{"compound": "InSrBaO3Cl", "space_group": "P4/nmm, no. 129", "method": "r²SCAN+rVV10", "formation energy [eV/atom]": -2.67}
{"compound": "CuAg2SrCl6", "space_group": "P1, no. 1", "method": "r²SCAN+rVV10", "calculated minimum direct band gap [eV]": 0.50}